Crystal; Space group; Theory; Remark; Grüneisen γ(300 K); lab value
Se; #5; PBEsol; doubtful; 1.075; Se (P3121): Grüneisen parameter 1.59 (298 K)